- RaSrBiI [R3m]: r²SCAN shifted to the HSE06 gap + spin-orbit coupling refractive index perpendicular to the c axis at 589 nm 2.68, refractive index n in the crystallographic c direction at λ = 589 nm 3.04
- Po<sub>3</sub>Bi<sub>2</sub>, nanosheet, two layers, parallel, Po over Po: rev-vdW-DF2 IP 4.83 eV
- Y3Ag2Ge4 [C2/m]: r²SCAN electric field gradient V<sub>zz</sub> at Ag 10.9 ×10²¹ V/m², EFG asymmetry parameter η at the Ag site 0.03
- KNaAgP [P2<sub>1</sub>/m]: r²SCAN+rVV10 density of states effective mass for electrons 0.42 m₀, N<sub>c</sub> at 300 K 6.9e+18 cm⁻³, energy distance from the lowest conduction band to the next 0.50 eV, hole effective mass 0.66 m₀, hole density-of-states effective mass 1.0 m₀, 300 K effective density of valence-band states N<sub>V</sub> 2.5e+19 cm⁻³
- FeTaO4 [P21/c]: derived from displacements and Berry phases for the dielectric response (r²SCAN+U) mean polar phonon frequency 120 cm⁻¹
- CsSeS [P-1]: r²SCAN+rVV10 electric field gradient V<sub>zz</sub> at Cs 6.23 ×10²¹ V/m², EFG asymmetry parameter η at the Cs site 0.76, absolute value of the nuclear quadrupole coupling constant of cesium 0.517 MHz, maximum cesium nuclear quadrupole resonance (NQR) frequency 0.104 MHz, electric field gradient V<sub>zz</sub> at Se -61.7 ×10²¹ V/m², EFG asymmetry parameter η at the Se site 0.38
- SrMnIrAs<sub>2</sub> [I-4m2]: r²SCAN density of states at the Fermi energy 0.44 per eV per atom
- NbCoMo4 [Cmmm], on the lattice of NbWMo4: TM density of states within about 0.2 eV of the Fermi energy 0.963 states/eV per atom, spin polarization P close to the Fermi level 15.39 %, maximum atom-resolved spin moment 1.666 Bohr magnetons